Crystal & Space group & Functional & Remark & Result \\
\hline
RbMn2Be2P3 & P4mm & r²SCAN+rVV10 & - & unit-cell volume 144.4 Å³; number of atoms in the cell 8 \\
Zn3BeS4 & R3m & r²SCAN & - & unit-cell volume (hexagonal axes) 439.0 Å³; number of atoms in the cell 24; volume per atom 18.29 Å³ \\
CsIn5Br6 & C2/m & r²SCAN+rVV10 & - & unit cell volume 863.8 Å³; number of formula units Z 2 \\
Na4LiI5 & Immm & r²SCAN & - & unit cell volume 649.5 Å³; number of formula units Z 2 \\
IrWO5 & I4mm & HSE06 & doubtful & conventional cell volume 245.4 Å³; number of formula units Z 2 \\
Cs2RbUCl6 & Pmmn & r²SCAN+U & - & unit cell volume (20 atoms) 822.0 Å³ \\
LaY6In & P4/mmm & r²SCAN & - & unit cell volume (Z = 1) 254.6 Å³ \\
PbCdSeTe & P3m1 & PBEsol & - & conventional cell volume (4 atoms) 140.3 Å³ \\
beta-WO3 & Pbcn & r²SCAN+SOC & - & cell volume V (Z = 8) 429.7 Å³ \\
YSn3As4 & Pm-3m & PET-OMAD-S (machine-learned potential) & - & cell volume V 189.8 Å³; number of formula units Z 1 \\
SrSiV2O8 & P-3m1 & PBEsol & - & cell volume (12 atoms) 159.6 Å³ \\
MnP-type PdSi & Pnma & PET-MAD-S 1.6 (machine-learned potential) & - & unit cell volume 117.9 Å³; number of formula units Z 4 \\
AgAl2PS6 & Fdd2 & HSE06 & - & cell volume V 1822 Å³; number of atoms in the cell 80; volume per atom 22.78 Å³ \\
ZrNb2AlC2 & P63/mmc & r²SCAN & - & unit cell volume 169.2 Å³; number of formula units Z 2 \\
Cs4MgCl6 & R-3c & r²SCAN+rVV10 & - & cell volume V (hexagonal axes) 2266 Å³; number of formula units Z 6 \\
LaMn2Si2 & I4/mmm & mBEEF & doubtful & conventional cell volume (Z = 2) 185.5 Å³; volume per atom 18.55 Å³ \\